Simulation summary

| crystal | symmetry | functional | result |
|---|---|---|---|
| rhombohedral Li$_{2}$ZnMnCl$_{6}$ | R3 | r2SCAN+U | nearest-neighbour bond length d(Zn–Cl) 2.41 Å; nearest-neighbour bond length d(Li–Cl) 2.47 Å; nearest-neighbour bond length d(Mn–Cl) 2.50 Å |
| monoclinic Co$_{3}$Ni$_{4}$Pt$_{2}$ | C2/m | DFT-r2SCAN | nearest-neighbour Co–Co distance 2.45 Å; nearest-neighbour Ni–Ni distance 2.49 Å; nearest-neighbour bond length d(Co–Ni) 2.51 Å; nearest-neighbour bond length d(Co–Pt) 2.53 Å |
| tetragonal HgAu$_{2}$O$_{4}$ | I4$_{1}$/a | DFT-r2SCAN | nearest-neighbour bond length d(Au–O) 2.00 Å; nearest-neighbour bond length d(Hg–O) 2.43 Å |
| monoclinic Sc$_{6}$NbAl$_{3}$ | P2$_{1}$/m | DFT-r2SCAN | nearest-neighbour bond length d(Sc–Nb) 2.86 Å; nearest-neighbour bond length d(Sc–Al) 2.90 Å; nearest-neighbour Sc–Sc distance 3.02 Å |
| HfZrAs2S2 | Imm2 | DFT-r2SCAN | nearest-neighbour As–As distance 2.41 Å; nearest-neighbour bond length d(Hf–S) 2.57 Å; nearest-neighbour bond length d(Zr–S) 2.60 Å |
| rhombohedral Ga$_{2}$(TeO$_{3}$)$_{3}$·3H$_{2}$O | R3c | DFT-r2SCAN | nearest-neighbour bond length d(H–O) 0.98 Å; nearest-neighbour bond length d(Te–O) 1.88 Å; nearest-neighbour bond length d(Ga–O) 1.92 Å |
| hexagonal Sc$_{3}$FeAl$_{3}$Ge$_{2}$ | P$\bar{6}$2m | DFT-r2SCAN | nearest-neighbour bond length d(Fe–Al) 2.52 Å; nearest-neighbour bond length d(Al–Ge) 2.62 Å; nearest-neighbour bond length d(Sc–Fe) 2.71 Å |
| triclinic Ra$_{2}$V$_{3}$HP$_{6}$O$_{22}$ | P$\bar{1}$ | r2SCAN+U | nearest-neighbour bond length d(H–O) 1.19 Å; nearest-neighbour bond length d(P–O) 1.50 Å; nearest-neighbour bond length d(V–O) 1.93 Å; nearest-neighbour bond length d(Ra–O) 2.75 Å |
| rhombohedral ZnSnBiSb | R3m | r2SCAN+rVV10 | nearest-neighbour bond length d(Zn–Bi) 2.66 Å; nearest-neighbour bond length d(Zn–Sb) 2.70 Å; nearest-neighbour bond length d(Sn–Bi) 2.88 Å |
| tetragonal TaW$_{4}$Si$_{10}$ | I4/mmm | DFT-r2SCAN | nearest-neighbour Si–Si distance 2.58 Å; nearest-neighbour bond length d(W–Si) 2.60 Å; nearest-neighbour bond length d(Ta–Si) 2.65 Å |
| trigonal Pt$_{2}$Ag$_{3}$Au | P$\bar{3}$m1 | DFT-r2SCAN | nearest-neighbour Ag–Ag distance 2.82 Å; nearest-neighbour bond length d(Ag–Au) 2.83 Å; nearest-neighbour Pt–Pt distance 2.83 Å |
| α-MnCl$_{2}$·4H$_{2}$O | - | r2SCAN+U+rVV10 | nearest-neighbour bond length d(O–H) 0.97 Å; nearest-neighbour bond length d(H–Cl) 2.13 Å; nearest-neighbour bond length d(Mn–O) 2.17 Å |
| tetragonal Hf$_{2}$ZrTiN | P4/mmm | DFT-r2SCAN | nearest-neighbour bond length d(Ti–N) 2.09 Å; nearest-neighbour bond length d(Hf–N) 2.27 Å; nearest-neighbour bond length d(Hf–Zr) 3.09 Å |
| monoclinic K$_{2}$CeCrSe$_{4}$ | P2/m | r2SCAN+rVV10 | nearest-neighbour bond length d(Cr–Se) 2.67 Å; nearest-neighbour bond length d(Ce–Se) 2.91 Å; nearest-neighbour bond length d(K–Se) 3.17 Å |
| cubic AgCu$_{3}$Co$_{4}$O$_{12}$ | Im$\bar{3}$ | r2SCAN+U | nearest-neighbour bond length d(Cu–O) 1.84 Å; nearest-neighbour bond length d(Co–O) 1.90 Å; nearest-neighbour bond length d(Ag–O) 2.54 Å |
| tetragonal ordered Ta$_{1.5}$Nb$_{0.5}$Mo | P4/mmm | DFT-r2SCAN | nearest-neighbour bond length d(Ta–Mo) 2.76 Å; nearest-neighbour bond length d(Ta–Nb) 2.87 Å |